Calculated properties

Formula & Space group & Case & Theory & Remark & Result \\
\hline
Rh-Cu-Ag compound Rh$_3$Cu$_2$Ag$_2$ & Cmcm, orthorhombic & - & r2SCAN & - & average bond length from Ag to its 12 closest atoms 2.741 Å \\
Pd-Cu-Al compound Pd$_3$CuAl & Cmcm, orthorhombic & - & r2SCAN & - & Drude plasma energy ħΩ_p 5.65 eV; root-mean-square Fermi velocity 7.73 ×10⁵ m/s; ρλ 12.7 ×10⁻¹⁶ Ω m²; lowest Drude plasma frequency 5.35 eV; largest principal value of ω$_p$ 5.94 eV; product of resistivity and electron mean free path along the most favourable axis 12.0 ×10⁻¹⁶ Ω m² \\
calcium hafnium iridium oxide CaHfIrO$_6$ & P$\bar{3}$1c, trigonal & - & r2SCAN & - & shortest Ir–O bond length 1.93 Å; shortest Hf–O bond length 2.08 Å; shortest Ca–O bond length 2.38 Å \\
okayamalite (Ca$_2$B$_2$SiO$_7$) & - & [100] axis strained uniaxially by +1% & r2SCAN & - & CBM effective mass 0.57 m₀ \\
thallium selenite (Tl$_2$SeO$_3$) & C2/m, monoclinic & - & HSE06 & - & theoretical energy gap 3.1 eV \\
Li-Mn-Bi compound LiMnBi & P4/nmm, tetragonal & - & HSE06 & - & total magnetic moment per atom 0.0 Bohr magnetons per atom \\
Mo-Pd-Pt compound MoPd$_8$Pt$_2$ & P$\bar{1}$, triclinic & - & r2SCAN & - & Drude plasma energy ħΩ_p 3.17 eV; root-mean-square Fermi velocity 2.64 ×10⁵ m/s; ρλ 14.7 ×10⁻¹⁶ Ω m²; lowest Drude plasma frequency 2.93 eV; largest principal value of ω$_p$ 3.31 eV; product of resistivity and electron mean free path along the most favourable axis 13.8 ×10⁻¹⁶ Ω m² \\
LaCr4C4 & I4/m & - & r2SCAN & - & maximum on-site magnetic moment 1.43 μB; magnetization 0.00 T; unsigned degree of spin polarisation at E$_F$ 0.00 %; energy gain of the FM state over the most stable alternative spin configuration -8 meV per magnetic atom \\
Cd$_2$ZnS$_2$Se & P3m1, trigonal & under 1.5 GPa & PBEsol & - & cell length a 4.013 Å; unit-cell edge length c 10.01 Å; mass per unit volume 5.153 g/cm³; mean nearest-neighbour distance 2.442 Å; minimum distance from Zn to its nearest neighbors 2.400 Å; largest Zn–ligand distance in the first coordination shell 2.415 Å \\
Y-Au-Ga compound Y$_5$Au$_4$Ga & P4/mmm, tetragonal & - & r2SCAN & - & theoretical energy gap 0.0 eV \\
silver beryllium tin selenide Ag$_2$BeSnSe$_4$ & I$\bar{4}$, tetragonal & Sn$_{Ag}$, lattice site 2a (0 0 0), growth environment most favourable for its incorporation & r2SCAN+rVV10 with HSE06 band edges & further charges may be stable & defect formation energy E^f for a mid-gap Fermi level 1.42 eV \\
cesium silver rhodium fluoride Cs$_2$AgRhF$_6$ & Fm$\bar{3}$m, cubic & - & DD-r2SCANH & - & theoretical energy gap 5.7 eV \\